{"compound": "antifluorite sodium selenide", "system": "under 2 GPa pressure", "method": "vdW-DF", "mean electron mass [electron masses]": 0.26}
{"compound": "SbAsOS2", "space_group": "P21/c", "method": "DFT-r2SCAN", "mean electron mass [electron masses]": 0.60}